First-principles data

At the DFT (r2SCAN) level, the (0001) surface plane of rhombohedral copper oxide Cu₃O₂ (R3̄m, rhombohedral) (top layer O, then 3 Cu) shows a tensile surface stress averaged over directions of 0.2 N/m. According to DFT (r2SCAN), the (001) surface of Sc4TeS2 (Cmcm) (ending in half a plane of ScTe over Sc) has a tensile surface stress averaged over directions of 0.6 N/m. According to r²SCAN+rVV10, the (001) surface plane of triclinic C₇H₁₄Ag₂N₄S₂ (P1̄, triclinic) (top layer N, then AgC) has a tensile surface stress averaged over directions of 0.1 N/m. According to DFT (r2SCAN), the (11-20) surface of Na6CoS4 (P63mc) (ending in Na (out of NaS) over S (out of NaS), Na, Na2CoS2, Na, NaS, NaS and Na) has a tensile surface stress averaged over directions of -0.1 N/m. At the DFT (r2SCAN) level, the (110) surface plane of cubic yttrium dialuminide (Fd3̄m, cubic) (top layer half a layer of Al, then YAl) shows a tensile surface stress averaged over directions of 0.8 N/m. At the DFT (r2SCAN) level, the (310) surface plane of monoclinic FeNi₂ intermetallic (C2/m, monoclinic) (top layer FeNi₂, then FeNi₂) shows a tensile surface stress averaged over directions of 2.3 N/m. At the DFT (r2SCAN) level, the (001) surface of AgZn2AlS4 (I-42m) (ending in half a plane of Zn over 2 S) shows a tensile surface stress averaged over directions of -0.4 N/m. According to DFT (r2SCAN), the (110) surface plane of cubic MgCu₄In intermetallic (F4̄3m, cubic) (top layer half a layer of Cu, then MgCu₂In) has a tensile surface stress averaged over directions of 0.8 N/m.